Calculated properties

Compound & Space group & Theory & Remark & Result \\
\hline
chalcopyrite GaCuS₂ & - & optB88-vdW & - & cell volume (Z = 4) 306.9 Å³ \\
CsCl₃ & R3̄m, #166 & PBEsol & - & cell volume (hexagonal axes, Z = 3) 571.9 Å³; volume per atom 47.65 Å³ \\
ordered MgTe₀.₂Se₀.₈ & I4̄m2, #119 & r2SCAN+rVV10 & - & cell volume 547.8 Å³; number of atoms in the cell 20; volume per atom 27.39 Å³ \\
Zn₂PtGd & Cmcm, #63 & r2SCAN & - & cell volume (16 atoms) 295.7 Å³; volume per atom 18.48 Å³ \\
InB3N4 & P3m1 & PBEsol & - & cell volume (Z = 1) 63.02 Å³; volume per atom 7.877 Å³ \\
Al₄N₃As & Amm2, #38 & PBE & - & cell volume 212.5 Å³; number of formula units Z 2 \\
Zr2Pt2AlBi & I-42d & r2SCAN & - & cell volume 514.8 Å³; number of atoms in the cell 24 \\
La2Ni4CuB4 & C2/m & r2SCAN & - & cell volume (Z = 2) 282.3 Å³ \\
Bi₂PbTe₄ & I4̄m2, #119 & PET-OMat-S (machine-learned potential) & - & cell volume (Z = 2) 520.8 Å³ \\
ZnCuO₂ & R3m, #160 & SevenNet-0 (machine-learned potential) & - & cell volume (hexagonal axes, 12 atoms) 144.6 Å³ \\
Zn₂CdSeTe₂ & Cm, #8 & r2SCAN & - & cell volume 342.0 Å³; number of formula units Z 2; volume per atom 28.50 Å³ \\
CuBaSi & Pnma, #62 & r2SCAN & - & cell volume 317.0 Å³; number of formula units Z 4; volume per atom 26.42 Å³ \\
Cu5Sn & P2/m & PBEsol & doubtful: it relaxed to a cell whose proportions differ from the given one's by over 8% & cell volume (6 atoms) 77.83 Å³; volume per atom 12.97 Å³ \\
BiLi₃ & P6₃/mmc, #194 & r2SCAN+rVV10 & - & cell volume 166.5 Å³; number of atoms in the cell 8 \\
FeTm₃P₃ & C2/m, #12 & PBE & - & cell volume 513.5 Å³; number of formula units Z 4 \\
Cu₃Mo & P6₃/mmc, #194 & AM05 & - & cell volume (8 atoms) 99.54 Å³ \\
Eu₂C₆HS & P3m1, #156 & r2SCAN & - & cell volume (10 atoms) 130.3 Å³ \\
gamma-TiH & P42/mmc & PBEsol & - & cell volume 38.67 Å³; number of formula units Z 2 \\
Sn₂Mo₂LaC & P4/mmm, #123 & vdW-DF3-opt2 & - & cell volume 115.6 Å³; number of atoms in the cell 6; volume per atom 19.27 Å³ \\
CdMgCs₂Sb₂ & P4̄m2, #115 & PBEsol & - & cell volume 211.6 Å³; number of formula units Z 1; volume per atom 35.27 Å³ \\
Ag₂GeS₃ & Cc, #9 & r2SCAN & - & cell volume 522.5 Å³; number of formula units Z 4 \\
SnPbO₃ & R3̄, #148 & r2SCAN+rVV10 & - & cell volume (hexagonal axes) 491.5 Å³; number of formula units Z 6 \\
SrVZnF6 & P312 & MACE-MPA-0+D3(BJ) (machine-learned potential) & - & cell volume 133.7 Å³; number of formula units Z 1 \\
MgSm₂Se₄ & Fd3̄m, #227 & r2SCAN+rVV10 & - & cell volume 1625 Å³; number of formula units Z 8 \\
Cu₅Mg & C2/m, #12 & PBEsol & - & cell volume (Z = 2) 147.2 Å³ \\
Nb2SiO & P4/mmm & r2SCAN & - & cell volume (Z = 1) 58.88 Å³ \\
Ir3Si2 & P-3m1 & PET-OMAD-S (machine-learned potential) & - & cell volume (5 atoms) 70.11 Å³; volume per atom 14.02 Å³ \\
Ru₃Pt & P6̄m2, #187 & LDA & - & cell volume 54.09 Å³; number of atoms in the cell 4 \\
HgPtCs₂Br₆ & I4/mmm, #139 & PET-OMat-S (machine-learned potential) & - & cell volume 745.2 Å³; number of atoms in the cell 20; volume per atom 37.26 Å³ \\
Tc₄YSi & Cmcm, #63 & r2SCAN+rVV10 & - & cell volume (Z = 4) 401.3 Å³; volume per atom 16.72 Å³ \\
RhZrSi & Pnma, #62 & PET-OMAD-S (machine-learned potential) & - & cell volume (Z = 4) 188.2 Å³ \\
WV₂Ti & Immm, #71 & SG4 & - & cell volume (Z = 2) 116.2 Å³; volume per atom 14.53 Å³ \\